[r2SCAN] yttrium copper oxide Y2CuO4 in Cmce, orthorhombic: theoretical density = 5.80 g/cm³, decomposition energy (negative if stable) = 17 meV atom⁻¹, cohesive energy = 6.32 eV atom⁻¹
[r2SCAN] lithium magnesium gallium hydride LiMgGaH6 in P42nm, tetragonal: theoretical density = 2.19 g/cm³, decomposition energy (negative if stable) = 100 meV atom⁻¹, cohesive energy = 2.33 eV atom⁻¹
[r2SCAN] Sr(PF6)F in P-1, triclinic: theoretical density = 3.56 g/cm³, decomposition energy (negative if stable) = -24 meV atom⁻¹, cohesive energy = 4.59 eV atom⁻¹
[r2SCAN] potassium calcium copper phosphide KCaCu2P2 in P63/mmc, hexagonal: theoretical density = 3.62 g/cm³, decomposition energy (negative if stable) = 5 meV atom⁻¹, cohesive energy = 3.62 eV atom⁻¹, total DOS at the Fermi energy = 0.19 per eV per atom